* Fe<sub>2</sub>CuAlC (space group #123): PBEsol (remark: another spin order may be lower) net magnetic moment 1.05 μB/formula unit
* Fe<sub>10</sub>SiGe (space group #12): PBEsol (remark: another spin order may be lower) net magnetisation per formula unit 19.16 μB
* CuFe<sub>4</sub>AlS<sub>8</sub> (space group #81): r2SCAN total spin moment 0.00 μB/formula unit
* TiNbAu<sub>8</sub> (space group #83): MS1 (remark: another spin order may be lower) net magnetisation per formula unit 1.27 μB
* Cr4IrRhSi2 (space group P-4m2): PBEsol (remark: doubtful; another spin order may be lower) net moment 2.02 μB/formula unit
* Co2AlSi (space group Fm-3m): r2SCAN net magnetic moment 1.23 μB per formula unit
* Mn<sub>2</sub>Ru<sub>3</sub>Pt<sub>2</sub>Ni<sub>3</sub> (space group #123): r2SCAN (remark: doubtful; another spin order may be lower) magnetic moment per formula unit 10.28 μB
* B2 YbRu: r2SCAN magnetic moment per formula unit 0.00 μB
* LiYCdTe<sub>3</sub> (space group #160): r²SCAN+rVV10 total magnetic moment per formula unit 0.00 μB
* Ni<sub>7</sub>Be (space group #225): r2SCAN net magnetisation per formula unit 4.20 μB
* Mn2AsBr (space group P3m1): HSE06 total spin moment 0.00 μB per formula unit
* Ti2Nb2CN3 (space group R-3m): r2SCAN magnetic moment 0.00 μB/formula unit